DFT results

PBE+D3(BJ) run on Cs5RbBr6 (#164) finished: unit-cell volume = 567.8 Å³, number of formula units Z = 1
hybrid DFT (HSE06) run on Hf3TiRh4Ge4 (Pm) finished: cell volume (12 atoms) = 191.9 Å³, volume per atom = 15.99 Å³
r2SCAN+U run on CuCo2O4 (#141) finished: cell volume V = 257.0 Å³, number of formula units Z = 4
DFT (r2SCAN) run on ScAgC (#216) finished: unit cell volume = 173.2 Å³, number of formula units Z = 4
r2SCAN+U run on LiMnO2 (C2/c) finished: unit-cell volume = 147.7 Å³, number of atoms in the cell = 16
DFT (LDA) run on YGaPSb (#25) finished: volume of the unit cell = 112.7 Å³, number of atoms in the cell = 4
PET-OMat-S (machine-learned potential) run on TlPbI3 (#221) finished: unit cell volume (5 atoms) = 252.8 Å³, volume per atom = 50.56 Å³
PET-MAD-S 1.6 (machine-learned potential) run on Fr3RbCu4 (#47) finished: volume of the unit cell = 321.5 Å³, number of atoms in the cell = 8, volume per atom = 40.19 Å³
optPBE-vdW run on LaPd3 (#194) finished: unit cell volume (Z = 4) = 308.7 Å³
MACE-MPA-0 (machine-learned potential) run on KLaZr2O6 (P4/mmm) finished: unit cell volume (Z = 1) = 145.5 Å³
r2SCAN+rVV10 run on Ag2HgGeS4 (#82) finished: volume of the unit cell = 365.1 Å³, number of formula units Z = 2
DFT (r2SCAN) run on CsBiO2 (#14) finished: unit-cell volume = 375.4 Å³, number of atoms in the cell = 16, volume per atom = 23.46 Å³